r2SCAN run on monoclinic TlCuPS3 [P21/c, #14] finished: EFG tensor eigenvalue V_zz for Tl = -7.80 ×10²¹ V/m², (V_xx − V_yy)/V_zz at the Tl site = 0.67, EFG tensor eigenvalue V_zz for Cu = 9.98 ×10²¹ V/m², (V_xx − V_yy)/V_zz at the Cu site = 0.13, abs(C_Q) for Cu = 53.1 MHz, maximum copper nuclear quadrupole resonance (NQR) frequency = 26.6 MHz
r2SCAN run on orthorhombic EuYCuSeS2 [Cmcm, #63] finished: EFG tensor eigenvalue V_zz for Eu = -6.80 ×10²¹ V/m², (V_xx − V_yy)/V_zz at the Eu site = 0.69, abs(C_Q) for Eu = 149 MHz, maximum europium nuclear quadrupole resonance (NQR) frequency = 41.4 MHz, EFG tensor eigenvalue V_zz for Y = 2.71 ×10²¹ V/m², (V_xx − V_yy)/V_zz at the Y site = 0.57
r²SCAN+rVV10 run on C2/c Cu6Sn5(001) on F-43m InSb(110) (remark: this method failed a lab check: work of separation) finished: work of separation = 1.01 J/m²
HSE06 + SOC run on tetragonal Ag4SiO4 [P42/n, #86] finished: electrical conductivity per relaxation time σ/τ of the undoped material at 900 K = 7.1e-05 ×10¹⁸ per Ω m s